Simulation summary

Task: estimate the PBEsol + spin-orbit coupling result for orthorhombic PtSc2 (space group Pnma, #62).
Answer: Δ_SC 0.13 meV, London penetration depth λ_L 130 nm, SC coherence length (ξ) 160 nm, γ (with electron-phonon mass enhancement) 12 mJ/(K² mol of formula units), N_↑(E_F) + N_↓(E_F) 1.15 per eV per atom and Drude plasma energy 1.8 eV